crystal  symmetry  method  result
orthorhombic Ga3YSr  Cmcm  r²SCAN  cell volume V 494.8 Å³; number of formula units Z 4
MgZn3SeTe3  R3m  GGA-PBEsol  cell volume V (hexagonal axes) 662.5 Å³; number of formula units Z 3
orthorhombic NiZrSi2  Pmn21  DFT-LDA  cell volume V 110.1 Å³; number of formula units Z 2
monoclinic Bi4NiPdCs4  C2/m  GGA-PBEsol  cell volume V (20 atoms) 772.9 Å³
orthorhombic TiO2  Pnma  r²SCAN  cell volume V 198.1 Å³; number of formula units Z 4
rhombohedral MnNiLa2O6  R-3  r2SCAN+U  cell volume V (hexagonal axes, Z = 9) 1100 Å³
monoclinic Ge3Sn  P21/m  GFN1-xTB (tight binding)  cell volume V 208.4 Å³; number of formula units Z 2
rhombohedral Hg3Cd4S6Se  R3m  r²SCAN  cell volume V (hexagonal axes) 1102 Å³; number of formula units Z 3
Ga3AlP4  I-42m  r²SCAN  cell volume V 325.3 Å³; number of atoms in the cell 16
monoclinic WMoHf2O10  Cm  r²SCAN  cell volume V 378.6 Å³; number of formula units Z 2
cubic OsZnK2O6  Fm-3m  r²SCAN  cell volume V (Z = 4) 494.8 Å³
tetragonal Hf2Pb3O7  I4/mmm  revPBE0  cell volume V 362.5 Å³; number of atoms in the cell 24
PbSi3C4  P3m1  DFT-LDA  cell volume V (8 atoms) 93.29 Å³; volume per atom 11.66 Å³
rhombohedral HgPb4S3Se2  R3m  HSE  cell volume V (hexagonal axes) 798.8 Å³; number of formula units Z 3; volume per atom 26.63 Å³
monoclinic WSrO4  P2/c  MACE-MPA-0+D3(BJ) (machine-learned potential)  cell volume V (12 atoms) 171.9 Å³
trigonal Fe2CeBa3O8  P-3m1  r2SCAN+U  cell volume V (Z = 1) 237.4 Å³